Calculated properties

| compound | space group | system | theory | result |
|---|---|---|---|---|
| tetragonal AlCr$_{2}$Mn$_{3}$ | P4/mmm, no. 123 | +3% biaxial strain in the (001) plane | HSEsol | minimum optical phonon frequency ω$_{min}$ at the Γ point (imaginary modes negative) 101.6 cm^-1 |
| Heusler Fe$_{2}$MnSi | - | - | PET-OMat-S (machine-learned potential) | minimum optical phonon frequency ω$_{min}$ at the Γ point (imaginary modes negative) 269.1 cm^-1 |
| As3BN4 | P-43m | - | SevenNet-0 (machine-learned potential) | minimum optical phonon frequency ω$_{min}$ at the Γ point (imaginary modes negative) 125.5 cm^-1 |
| cubic Be$_{4}$GaIr | F$\bar{4}$3m, no. 216 | - | DFT-PBEsol | minimum optical phonon frequency ω$_{min}$ at the Γ point (imaginary modes negative) 181.9 cm^-1 |
| Cu3RhAl4 | Cmmm | - | PET-OMat-S (machine-learned potential) | minimum optical phonon frequency ω$_{min}$ at the Γ point (imaginary modes negative) 49.11 cm^-1 |
| trigonal Cu$_{2}$F$_{6}$Sr | P$\bar{3}$1m, no. 162 | - | DFT-PBEsol | minimum optical phonon frequency ω$_{min}$ at the Γ point (imaginary modes negative) 89.83 cm^-1 |
| cubic AlLiPdZr | F$\bar{4}$3m, no. 216 | - | PET-MAD-S 1.6+D3(BJ) (machine-learned potential) | minimum optical phonon frequency ω$_{min}$ at the Γ point (imaginary modes negative) 176.4 cm^-1 |
| BaRh2P2 | I4/mmm | - | DFT-r2SCAN | minimum optical phonon frequency ω$_{min}$ at the Γ point (imaginary modes negative) 80.06 cm^-1 |
| trigonal AlBN$_{2}$ | P3m1, no. 156 | - | DFT-r2SCAN | minimum optical phonon frequency ω$_{min}$ at the Γ point (imaginary modes negative) 318.2 cm^-1; average lattice thermal conductivity at room temperature 23.23 W/mK; κ$_{L}$ perpendicular to c at room temperature 17.31 W/mK; κ$_{L}$ along the c axis at room temperature 35.06 W/mK; Tr(κ$_{L}$)/3 at room temperature with zero isotopic mass variance 23.38 W/mK |
| triclinic GaInS$_{5}$Te | P1, no. 1 | - | PET-MAD-S 1.6 (machine-learned potential) | minimum optical phonon frequency ω$_{min}$ at the Γ point (imaginary modes negative) 52.94 cm^-1 |
| orthorhombic Lu$_{3}$O$_{4}$ScSe$_{3}$ | Amm2, no. 38 | on the lattice of Lu3ScS3O4 | DFT-PBEsol | minimum optical phonon frequency ω$_{min}$ at the Γ point (imaginary modes negative) 51.56 cm^-1 |
| monoclinic Nb$_{10}$PbSn | C2/m, no. 12 | -0.75% uniaxial strain along [100] | PET-OMAD-S (machine-learned potential) | minimum optical phonon frequency ω$_{min}$ at the Γ point (imaginary modes negative) 68.57 cm^-1 |
| orthorhombic InIrS | Pmn2$_{1}$, no. 31 | - | DFT-PBEsol | minimum optical phonon frequency ω$_{min}$ at the Γ point (imaginary modes negative) 68.02 cm^-1 |
| orthorhombic CGaTi$_{3}$ | Cmcm, no. 63 | -2.4% uniaxial strain along [001], other dimensions held | MACE-MPA-0 (machine-learned potential) | minimum optical phonon frequency ω$_{min}$ at the Γ point (imaginary modes negative) 120.1 cm^-1 |
| orthorhombic Cu$_{2}$HfRb$_{2}$S$_{4}$ | C222, no. 21 | - | DFT-PBEsol | minimum optical phonon frequency ω$_{min}$ at the Γ point (imaginary modes negative) 52.97 cm^-1 |
| trigonal F$_{6}$InMoZn | P312, no. 149 | - | PET-OMat-S (machine-learned potential) | minimum optical phonon frequency ω$_{min}$ at the Γ point (imaginary modes negative) 48.84 cm^-1 |